DFT results

SrIn2I4 [C2/m, #12], at 2 GPa / HSE06 / calculated band gap 2.74 eV
LaNi3Al9(0001) surface [R32, #155], La2Al3 termination above 3 Al / r²SCAN / work function 3.15 eV
KSb2F7 [P21/c] / r2SCAN+rVV10 / nearest neighbours (Sb–F) 1.93 Å / nearest neighbours (K–F) 2.59 Å
a-Al–Y–Si–O–N (19.5 at.% Al, 11.2 at.% Y, 10.8 at.% Si, 40.4 at.% O and 18.1 at.% N) / r2SCAN with HSE06's shift (remark: a learned potential made the glass) / calculated Tauc gap 4.510 eV / refractive index at 633 nm 1.878